Calculated properties

## ZrV2Mo3 in P2/m, no. 10
DFT (r2SCAN) results
a: 4.589 angstrom
cell length b: 3.139 angstrom
unit-cell edge length c: 6.932 angstrom
calculated density: 8.476 g cm⁻³
⟨d_NN⟩: 2.604 angstrom
average distance d_avg from Zr to the 8 nearest atoms: 2.794 angstrom

## C4H5O3F3 in P-1
r2SCAN+rVV10 results
calculated bandgap energy: 5.43 eV

## C15H8BrNS2 in P-1
r2SCAN+rVV10 results
per-atom electron population of the occupied S(3p) states: 3.8
occupied S 3p band centre relative to the VBM: -4.21 eV
per-atom electron population of the occupied Br(4p) states: 5.0
occupied Br 4p band centre relative to the VBM: -3.12 eV

## KLi4NbO5 in P-1, no. 2, titanium atom occupying a niobium lattice site
r2SCAN with HSE06 band edges results
emission bandwidth at 300 K for electron capture by a center of charge 0: 0.75 eV